DFT results

formula  symmetry  method  mean Bader charge (Fe) [e]  mean Bader charge (H) [e]  mean Bader charge (C) [e]  mean Bader charge (P) [e]  mean Bader charge (O) [e]
Fe2(C2O4)(HPO4)2·4H2O  P21/c, No. 14  r2SCAN+U+rVV10  2.04  0.65  1.75  3.89  -1.37